Formula & Space group & Theory & Remark & Result \\
\hline
Pt7Cu4 & P1 & DFT (r2SCAN) & - & conventional cell volume 154.9 Å³; number of formula units Z 1; volume per atom 14.08 Å³ \\
CaTe & F-43m & DFT (PBE) & - & conventional cell volume (Z = 4) 358.6 Å³ \\
CuGa2O2(PO4) & C2/m & hybrid DFT (HSE06) & - & conventional cell volume 765.6 Å³; number of atoms in the cell 40 \\
olivine LiFeAsO4 & - & MACE-MPA-0 (machine-learned potential) & - & conventional cell volume 331.0 Å³; number of atoms in the cell 28 \\
HfZr3S8 & Cm & rev-vdW-DF2 & - & conventional cell volume 542.4 Å³; number of formula units Z 2 \\
TiRu4Al3 & P4/mmm & DFT (PBEsol) & doubtful: it relaxed to a cell whose proportions differ from the given one's by over 8% & conventional cell volume 107.7 Å³; number of atoms in the cell 8 \\
Sb4Te2Se & P-3m1 & r2SCAN+rVV10 & - & conventional cell volume (7 atoms) 228.3 Å³ \\
Ag2CuAl4 & Imm2 & EAM (force field) & - & conventional cell volume (14 atoms) 225.5 Å³ \\
Cs2LiInCl6 & Fm-3m & hybrid DFT (HSE06) & - & conventional cell volume 1125 Å³; number of atoms in the cell 40; volume per atom 28.13 Å³ \\
KCa2AcTe4 & P2/m & r2SCAN+rVV10 & - & conventional cell volume (Z = 1) 284.3 Å³ \\
Cs2Ru4As3P & Amm2 & hybrid DFT (HSE06) & - & conventional cell volume (20 atoms) 486.2 Å³; volume per atom 24.31 Å³ \\
Rb3KBa4Ti4Nb4O24 & Cm & DFT (r2SCAN) & - & conventional cell volume 1063 Å³; number of formula units Z 2 \\
Y3BiS2 & P-3m1 & DFT (r2SCAN) & - & conventional cell volume (6 atoms) 145.5 Å³ \\
Ca27PdC27Se8 & P-6m2 & B3LYP & - & conventional cell volume 1229 Å³; number of formula units Z 1 \\
Ti7NbS8 & P-6m2 & DFT (r2SCAN) & - & conventional cell volume (Z = 1) 239.3 Å³ \\
Pd2AuTe6 & P-31m & hybrid DFT (HSE06) & - & conventional cell volume 223.4 Å³; number of formula units Z 1 \\
MgSnSbBi & R3m & DFT (r2SCAN) & - & conventional cell volume (hexagonal axes, 12 atoms) 432.9 Å³ \\
PbSi2Ge3 & P3m1 & hybrid DFT (HSE06) & - & conventional cell volume 292.2 Å³; number of formula units Z 2 \\
CdSnAsP & Cc & PET-OMat-S (machine-learned potential) & - & conventional cell volume (16 atoms) 445.4 Å³ \\
HgCuBrI & P3m1 & WC & - & conventional cell volume 122.4 Å³; number of formula units Z 1; volume per atom 30.59 Å³ \\
Au2TiTe6 & P-3m1 & r2SCAN+D4 & - & conventional cell volume (Z = 1) 246.3 Å³ \\
Cu2Al & P-62m & DFT (r2SCAN) & - & conventional cell volume 112.0 Å³; number of formula units Z 3 \\
Cs2CeBr6 & Fm-3m & r2SCAN+rVV10 & - & conventional cell volume (Z = 4) 1326 Å³; volume per atom 36.84 Å³ \\
ZnAuTe2 & I-42d & r2SCAN+rVV10 & - & conventional cell volume 459.5 Å³; number of atoms in the cell 16 \\
W2AlInO8 & P-3m1 & PET-OMat-S (machine-learned potential) & - & conventional cell volume 217.3 Å³; number of formula units Z 1 \\
B1 TiC & - & LAK & - & conventional cell volume (Z = 4) 82.98 Å³; volume per atom 10.37 Å³ \\
Ba3Rh7Zn2 & R-3m & DFT (r2SCAN) & - & conventional cell volume (hexagonal axes, Z = 3) 685.1 Å³ \\
Ca2CdP2 & Cmc21 & DFT (PBE) & - & conventional cell volume (20 atoms) 479.8 Å³; volume per atom 23.99 Å³ \\
CsGaCdCl6 & P312 & MACE-MPA-0 (machine-learned potential) & - & conventional cell volume (Z = 1) 304.6 Å³ \\
Sc2YN3 & C2/m & DFT (PBE) & - & conventional cell volume (24 atoms) 303.6 Å³ \\
SO2 & Aea2 & PBEsol+D3(BJ) & - & conventional cell volume (Z = 4) 202.2 Å³ \\
Ti5Ni3 & P4/mmm & PET-OMat-S (machine-learned potential) & - & conventional cell volume 115.3 Å³; number of atoms in the cell 8 \\